[DFT-r2SCAN] Mn2Co2Si in R-3m: net magnetisation = 0.00 μB per formula unit